Simulation summary

TiLi2S3 (R-3)
functional: DFT-r2SCAN
ion-clamped dielectric constant: 9.58
lowest optical phonon frequency at Γ: 103 1/cm
highest zone-centre vibrational frequency including the LO shift: 435 1/cm
frequency of the softest polar mode: 117 1/cm
birefringence Δn at zero frequency: 3.78